Computed values

crystal  symmetry  method  result
tetragonal NbPt2V  P4/mmm  PET-OMat-S (machine-learned potential)  cell volume (Z = 3) 184.7 Å³
tetragonal Al2In2Sc3Zr  I4mm  MS-B86bl  cell volume (16 atoms) 335.4 Å³; volume per atom 20.97 Å³